With DFT-PBEsol, we obtain for Cd5HgSTe5 in P1 a cell volume V of 392.3 Å³, a number of atoms in the cell of 12 and a volume per atom of 32.69 Å³. With rev-vdW-DF2, we obtain for NbSn2Se6 in #12 a unit cell volume (Z = 2) of 454.6 Å³. Calculations on Cr2Co3Ni3 in #69 with DFT-r2SCAN (remark: doubtful) yield a unit cell volume of 347.3 Å³ and a number of atoms in the cell of 32. With r²SCAN+rVV10, we obtain for MgSnN2 in R-3m a cell volume V (hexagonal axes) of 133.4 Å³, a number of atoms in the cell of 12 and a volume per atom of 11.12 Å³. With r²SCAN+U+rVV10, we obtain for Cu5GaRuV6O23 in #4 a unit cell volume (72 atoms) of 799.9 Å³. Calculations on MgLa2 in #63 with DFT-PBEsol yield a unit cell volume of 378.9 Å³ and a number of formula units Z of 4. With DFT-r2SCAN, we obtain for PtIr2O6 in Pmn21 a unit-cell volume of 383.8 Å³ and a number of atoms in the cell of 36. Calculations on LaY2ZrO in #123 with SevenNet-0 (machine-learned potential) (remark: doubtful: it relaxed to a cell whose proportions differ from the given one's by over 8%) yield a unit cell volume (Z = 1) of 124.7 Å³. Calculations on SrCa2LaRu in P4/mmm with PET-OMat-S (machine-learned potential) yield a unit cell volume of 181.7 Å³, a number of atoms in the cell of 5 and a volume per atom of 36.33 Å³. Calculations on InSn in #2 with HISS+SOC yield a unit cell volume (2 atoms) of 53.34 Å³. Calculations on Nb5In in #189 with DFT-r2SCAN yield a cell volume of 113.0 Å³ and a number of formula units Z of 1. Calculations on ZrRhCuIn in #216 with DFT-r2SCAN yield a unit cell volume (Z = 4) of 268.3 Å³ and a volume per atom of 16.77 Å³. Calculations on CaZrAg2Pb2 in P-62m with DFT-r2SCAN yield a volume of the unit cell (18 atoms) of 428.5 Å³ and a volume per atom of 23.80 Å³. Calculations on Mo2S3Se in #187 with PBE+D3(BJ) yield a volume of the conventional unit cell of 214.2 Å³ and a number of formula units Z of 2. Calculations on LuCuCdZnTe4 in R3m with r²SCAN+rVV10 yield a volume of the conventional unit cell (hexagonal axes, Z = 3) of 695.8 Å³ and a volume per atom of 28.99 Å³. Calculations on Ba3ThSe7 in #44 with r²SCAN0 yield a unit cell volume of 703.3 Å³ and a number of formula units Z of 2. With PET-OMAD-S (machine-learned potential), we obtain for RuCuAl6 in #65 a volume of the unit cell of 236.2 Å³ and a number of formula units Z of 2. With DFT-PBE, we obtain for ScSiTe in #63 a conventional cell volume of 311.0 Å³ and a number of atoms in the cell of 12. With PET-OMat-S (machine-learned potential), we obtain for wurtzite BP in #186 a unit cell volume (4 atoms) of 47.08 Å³. Calculations on AgAlS2 in #115 with DFT-PBEsol yield a unit cell volume of 82.71 Å³ and a number of atoms in the cell of 4. With MACE-MPA-0 (machine-learned potential), we obtain for Hf2PtAl in #47 a unit cell volume of 73.48 Å³ and a number of formula units Z of 1. Calculations on YCo2Ge2 in #139 with PET-OMat-S (machine-learned potential) yield a cell volume V (Z = 2) of 158.7 Å³. Calculations on Zr5Fe4Ag in P4/mmm with DFT-r2SCAN yield a conventional cell volume of 170.8 Å³ and a number of atoms in the cell of 10. Calculations on PbHg2Cl8 in #12 with HSE06+D3 yield a conventional cell volume (22 atoms) of 606.3 Å³ and a volume per atom of 27.56 Å³.